{"compound": "trigonal Dy₂O₂S", "space_group": "P3̄m1", "method": "MACE-MPA-0 (machine-learned potential)", "volume of the unit cell (5 atoms) [Å³]": 82.79}
{"compound": "orthorhombic Hf₄Zr₂GaBi₂", "space_group": "Amm2", "method": "DFT-PBEsol", "volume of the unit cell (Z = 2) [Å³]": 389.3, "volume per atom [Å³]": 21.63}
{"compound": "alpha-B2O3", "space_group": "P3121", "method": "DFT-r2SCAN", "volume of the unit cell [Å³]": 137.4, "number of formula units Z": 3}
{"compound": "monoclinic La₂SeS₃", "space_group": "Pc", "method": "DFT-r2SCAN", "volume of the unit cell [Å³]": 287.2, "number of formula units Z": 2, "volume per atom [Å³]": 23.93}